First-principles data

Within PBEsol, Si4C3Ge in Pmm2 (-1% biaxial strain in the (001) plane) is found to have a lowest optical phonon at the zone centre (negative if imaginary) of 135.6 cm⁻¹.

Within r2SCAN, the Pr-Zn-Ga compound PrZnGa in P63/mmc is found to have a reflectance (450 nm) of 36 %, a reflectance (550 nm) of 42 %, a reflectance (633 nm) of 46 % and a reflectance (650 nm) of 47 %.